DFT results

1. β-AlIn0.25Ga0.75O3/β-Ga2O3 heterostructure, strained to β-Al0.75Ga1.25O3 (010): a dielectric-dependent hybrid with spin–orbit coupling (remark: this method failed a lab check: barrier for holes) valence band offset Ev(β-AlIn0.25Ga0.75O3) − Ev(β-Ga2O3) -0.017 eV
2. PtNi2 (Cmcm, #63): r2SCAN interband ε2 at 3 eV 10, interband ε2 at 5 eV 5.2
3. ordered Ba0.25Sr0.5Ca0.25In (R-3m, #166): r2SCAN wavelength of the dip in reflectivity 520 nm, dip reflectance 58 %
4. Co2SiO4 (Fd-3m): r2SCAN+U and HSE06 maximum polar LO phonon wavenumber 947 1/cm
5. Sc4N2S3 (C2/m, #12): r2SCAN electric field gradient Vzz at N -1.70 ×10²¹ V/m², EFG asymmetry (N) 0.16, modulus of the nitrogen nuclear quadrupole coupling e²Qq/h 0.840 MHz, highest zero-field quadrupole resonance frequency of the N nuclei 0.663 MHz
6. FeMgLa2C (P4/mmm, #123): r2SCAN N(EF) 0.77 per eV per atom
7. Sn2TeSe6 (C2/m, #12), Sb_Sn center, defect formation energy minimized over growth conditions: r2SCAN+rVV10 with HSE06 band edges formation energy with the Fermi level at midgap 0.27 eV
8. stannite-type ZnCu2GeSe4: LDA ΔHf -0.33 eV atom⁻¹
9. CsNa2Be6B5O15 (C2, #5): r2SCAN maximum polar LO phonon wavenumber 1479 1/cm
10. Cs2ZnPH (P21/m): r2SCAN+rVV10 5p-projected electron count per Cs site in the occupied bands 6.0, occupied Cs 5p band center relative to the valence band maximum -9.21 eV, 3d-projected electron count per Zn site in the occupied bands 10, occupied Zn 3d band center relative to the valence band maximum -6.45 eV, 3p-projected electron count per P site in the occupied bands 4.8, occupied P 3p band center relative to the valence band maximum -0.82 eV
11. cubic TmTl(100) on orthorhombic Ba2ZnBi2(010): r2SCAN+rVV10 (remark: this method failed a lab check: work of separation) work per unit area to separate the interface into two free surfaces 1.57 J/m²
12. BeCN2 (Cm): r2SCAN+rVV10 shortest C–N bond length 1.29 Å, shortest Be–N bond length 1.53 Å
13. HfS3 on HfSSe: r2SCAN+rVV10 with HSE06 band edges conduction band offset Ec(HfS3) − Ec(HfSSe) 0.148 eV
14. GaAl7N8 (Cm), interstitial N, in the growth that favours it most: r2SCAN with HSE06 band edges formation energy at the VBM for charge state +2 3.00 eV, formation energy at the VBM for charge state 0 5.94 eV, formation energy at the VBM for charge state -1 8.68 eV, formation energy at the VBM for charge state -2 14.57 eV, formation energy at the VBM for charge state -3 18.84 eV
15. GaCo3 (Fm-3m, #225): PBEsol majority-spin plasma energy 5.3 eV, Fermi-level DOS of majority-spin electrons 0.21 per eV per atom, majority-spin electron–phonon coupling constant λ 0.21, majority-spin transport electron-phonon coupling constant 0.24, minority-spin plasma energy 2.1 eV, Fermi-level DOS of minority-spin electrons 0.99 per eV per atom
16. Rb2NiRhF6 (I4/mmm): HSE06 theoretical min. direct gap 3.05 eV